Li2WO4 in R-3, at 300 K by r2SCAN meta-GGA -> lattice thermal conductivity κ_L 3.3 W m-1 K-1, isotopically pure κ_ph 3.4 W m-1 K-1, lattice thermal conductivity κ_L for 100 nm grains 2.2 W m-1 K-1, phonon thermal diffusivity D_ph 1.5 mm²/s, isochoric heat capacity per unit volume 2.21 MJ/(m³ K), specific-heat-weighted anharmonic phonon linewidth in percent of frequency 2.2
I-42d CdGeAs2(110) on Fm-3m NaF(100) by r2SCAN+rVV10 -> work of interfacial separation 0.185 J/m^2, shortest nearest-neighbour distance across the interface 2.40 angstrom, interface dipole potential 1.00 eV
trigonal barium magnesium phosphide (BaMg2P2) in P-3m1 by r2SCAN0 -> theoretical minimum direct energy gap 3.36 eV, crystallographic density D_x 3.30 g cm⁻³, energy relative to competing phases -118 meV/atom
trigonal InAl5P4As2 in P3m1 by HSE06 hybrid DFT -> theoretical smallest direct gap 2.147 eV
GdMn2O5 in Pbam, at 300 K by r2SCAN+U -> phonon frequency below which 50% of the heat is carried for a grain size of 100 nm 85 cm-1, phonon frequency below which 90% of the heat is carried for a grain size of 100 nm 278 cm-1
Ba3Mg2Sb4 in C2/m, at 600 K by r2SCAN+rVV10 -> size of cubic forces relative to harmonic forces in per cent for classical thermal motion 29, four-phonon scattering as a percentage of all scattering of heat-carrying phonons 18, 100 × κ_C/(κ_P + κ_C) 11
orthorhombic yttrium(III) selenide (Y2Se3) in Fddd, substitutional Mg impurity at the Y site (Mg(Y)), 16g site at (0.12, 0.12, 0.04) by r2SCAN+rVV10 with HSE06 band edges (remark: further charges may be stable) -> ZPL of the conduction-band-to-defect transition (initial charge state 0) 1.69 eV, E_rel (e⁻ capture at q = 0) 0.73 eV, ⟨ħω⟩ (e⁻ capture, initial q = 0) 20 meV, Huang–Rhys factor (lower bound) for electron capture in the 0 charge state 37.3, classical barrier for nonradiative electron capture in the 0 charge state 0.32 eV, luminescence band maximum for radiative capture of an electron by the defect with charge 0 0.96 eV
CuSO3 in C2/m by r2SCAN with spin–orbit coupling -> orbital contribution to the Cu magnetic moment with spins oriented along [0.87 0 1] 0.022 μ_B, orbital moment μ_L of Cu for b-axis magnetisation 0.029 μ_B